Calculated properties

| Crystal | Space group | Functional | Hole Fröhlich coupling constant | Fröhlich coupling constant α_e |
|---|---|---|---|---|
| HfZr3O8 | P-1 | r²SCAN | 3.4 | 2.9 |
| Ca2GeO4 | Pnma | r²SCAN | 7.0 | 2.0 |
| aluminum nitride (AlN) | - | r²SCAN | 1.5 | 0.70 |